Computed values

Formula  Space group  Functional  Remark  Result
IrRh2In3  #65  DFT (PBEsol)  -  unit-cell volume 391.8 Å³; number of formula units Z 4; volume per atom 16.32 Å³
Ba2ZrSnO6  #123  SevenNet-0 (machine-learned potential)  -  unit cell volume (10 atoms) 150.4 Å³
TaTiMo2Si4  #6  r2SCAN meta-GGA  -  unit cell volume 115.9 Å³; number of atoms in the cell 8
SrPtSe2  #14  r2SCAN meta-GGA  -  cell volume V (Z = 4) 412.6 Å³
Sr2BeUS5  Cmc21  r2SCAN meta-GGA  -  volume of the conventional unit cell (Z = 4) 846.4 Å³
NiSnIn  #74  SevenNet-0 (machine-learned potential)  -  volume of the conventional unit cell (Z = 4) 244.8 Å³
MnFeAl2Rh4O12  #187  r²SCAN+U  -  unit cell volume (Z = 1) 205.6 Å³
MgSnAs2  #160  DFT (PBEsol)  -  unit cell volume (hexagonal axes) 330.6 Å³; number of formula units Z 3
WMoSe4  #187  GFN1-xTB (tight binding)  -  unit cell volume 116.1 Å³; number of formula units Z 1
GaVI2Cl  #63  r²SCAN+rVV10  -  unit cell volume 573.0 Å³; number of formula units Z 4
Hf2ZrNbSi4  Pmm2  DFT (PBEsol)  -  unit-cell volume 135.1 Å³; number of atoms in the cell 8
KMgP  P4/nmm  AM05  -  unit-cell volume (Z = 2) 149.9 Å³
HfVS2Te2  #164  r²SCAN+rVV10  -  volume of the conventional unit cell 137.9 Å³; number of formula units Z 1
SrMnO2  #59  r2SCAN meta-GGA  -  unit-cell volume 112.5 Å³; number of atoms in the cell 8
SrRuIrSi2  I-4m2  r²SCAN+SOC  -  conventional cell volume (10 atoms) 180.5 Å³; volume per atom 18.05 Å³
CsRbSeF6  #156  HSE06 hybrid DFT  -  unit cell volume (9 atoms) 167.6 Å³
Ti4N5  #12  HSE06 hybrid DFT  -  conventional cell volume 183.4 Å³; number of formula units Z 2
Fe2RuIr8  #12  MACE-MPA-0 (machine-learned potential)  not the ground state  unit cell volume 308.5 Å³; number of formula units Z 2
VSi  #198  MACE-MPA-0 (machine-learned potential)  -  unit cell volume (Z = 4) 106.1 Å³
ZnInAsTe  #160  DFT (PBEsol)  -  unit cell volume (hexagonal axes) 337.4 Å³; number of atoms in the cell 12; volume per atom 28.11 Å³
Li4BiH4  #87  DFT (PBEsol)  -  unit cell volume 195.3 Å³; number of atoms in the cell 18
BaZnBiAs  #139  r2SCAN meta-GGA  -  unit cell volume (16 atoms) 458.7 Å³
TlSb3S5  #14  r²SCAN+rVV10  -  unit-cell volume (Z = 4) 928.1 Å³
RbNdSiSe4  P21/m  r²SCAN+rVV10  -  cell volume V (14 atoms) 407.5 Å³
SiC (carborundum)  #194  DFT-LDA  -  cell volume V (4 atoms) 63.89 Å³; volume per atom 15.97 Å³
Cs4SrGe3Se9  R3  r²SCAN+rVV10  -  cell volume (hexagonal axes) 1671 Å³; number of atoms in the cell 51
CuIrS3  Cmc21  r2SCAN meta-GGA  -  cell volume 323.0 Å³; number of formula units Z 4
Cd2MgZn3Se6  P1  r²SCAN+D3(BJ)  -  cell volume V 297.6 Å³; number of atoms in the cell 12; volume per atom 24.80 Å³
Cs2TlAgBr6  Fm-3m  revPBE+D3  -  unit cell volume 1404 Å³; number of atoms in the cell 40; volume per atom 35.09 Å³
CeP (cerium monophosphide)  #225  DFT (PBEsol)  -  unit cell volume 186.3 Å³; number of formula units Z 4
rock-salt InSe  Fm-3m  r2SCAN meta-GGA  -  volume of the conventional unit cell 202.2 Å³; number of atoms in the cell 8; volume per atom 25.27 Å³
WGaS4  #12  DFT (PBEsol)  -  volume of the unit cell 436.9 Å³; number of formula units Z 4